Task: estimate the GW (G0W0@r²SCAN) result for CdMn2O4 (I41/amd).
Answer: theoretical Eg^dir 2.47 eV, theoretical fundamental gap including spin–orbit effects 2.33 eV, quasiparticle residue at the top of the valence band 0.70 and quasiparticle weight at the conduction band minimum 0.70

Task: estimate the HSE06 hybrid DFT result for monoclinic In2HfS3 (P2_1/m, no. 11).
Answer: theoretical Eg^dir 0.69 eV and theoretical fundamental gap including spin–orbit effects 0.11 eV

Q: What does HSE06 hybrid DFT give for triclinic K2UBrCl6 (P1, no. 1)?
A: The theoretical Eg^dir is 1.88 eV.

Task: estimate the HSE06 hybrid DFT result for CdRuCl6 (C2/m).
Answer: theoretical Eg^dir 2.05 eV

Task: estimate the r2SCAN meta-GGA result for Gd3ONTe2 (Pnma).
Answer: theoretical Eg^dir 1.32 eV and theoretical fundamental gap including spin–orbit effects 1.25 eV

Q: What does HSE06 hybrid DFT give for monoclinic C6H6F4N4O8 (P2_1/c, no. 14)?
A: The theoretical Eg^dir is 5.88 eV and the theoretical fundamental gap including spin–orbit effects is 5.88 eV.

Q: What does HSE06 hybrid DFT give for monoclinic Mo2(PO4)(P2O7) (C2, no. 5)?
A: The theoretical Eg^dir is 1.38 eV.

Q: What does r2SCAN meta-GGA give for trigonal TmMgScCS2 (P3m1, no. 156) (remark: 4f levels left out)?
A: The theoretical Eg^dir is 1.17 eV.